Simulation summary

## Ca2MnAlO5 (space group Ima2)
PBE results
ΔHf: -2.65 eV atom⁻¹

## Sb2Te3 (space group R-3m), two-dimensional crystal, 2-layer-thick film
PBE+D3(BJ) results
cleavage energy: 0.48 J m⁻²

## Na2LiInAs2 (space group Ibam)
r2SCAN+rVV10 results
compression modulus: 33 GPa

## ThGeN3 (space group P2_1/c)
r²SCAN results
mass density: 8.89 g/cc
decomposition energy (negative if stable): 163 meV per atom
cohesion energy: 5.61 eV atom⁻¹